DFT results

| compound | space group | system | method | remark | result |
|---|---|---|---|---|---|
| monoclinic ordered Na1.5Li0.5ZrSe3 | C2/m, monoclinic | - | r2SCAN meta-GGA | - | r²SCAN energy gap without spin-orbit interaction 1.54 eV |
| cubic Sc3ZrN4 | Pm-3m, cubic | - | r2SCAN meta-GGA | - | volume per atom 11.6 Å³/atom |
| orthorhombic VZnRbF6 | Imma, orthorhombic | - | r2SCAN+U | - | volume per atom 15.4 Å³/atom |
| monoclinic ordered InTe0.25S0.75 | C2/m, monoclinic | Cm order with 0% unlike pairs | r2SCAN meta-GGA | - | theoretical density 5.279 g/cm3; mean nearest-neighbour distance 2.590 angstrom; lattice parameter a 9.567 angstrom; b-axis lattice constant 8.167 angstrom; c-axis length 11.00 angstrom; conventional unit cell angle β 91.11 degrees |
| YGe | Cmcm | - | r2SCAN meta-GGA | metallic, and in good metals electrons carry most of the heat | Pugh's ratio B/G 1.44; speed of sound (longitudinal) 5.20 km s⁻¹; S-wave velocity VS 3.12 km s⁻¹; average speed of sound 3.45 km s⁻¹; Debye temp. 362 K; minimal lattice thermal conductivity (k_min) 0.79 W/mK |
| hexagonal Sc3As2Te | P6_3/mmc, hexagonal | - | r2SCAN meta-GGA | - | colour parameter L* 65; CIE a* 0.00; b* -5; metric chroma C*ab 5 |
| cubic ZrN(100) grown on tetragonal CdZnTe2(001) [zincblende (100)] | - | - | r2SCAN+rVV10 | this method failed a lab check: work of separation | ideal work of separation 0.99 J/m2 |
| orthorhombic Na2SiP2 | Ibam, orthorhombic | - | r2SCAN meta-GGA | - | energy above the convex hull 0.0 meV per atom; E_coh 3.24 eV per atom; theoretical density 2.08 g/cm3 |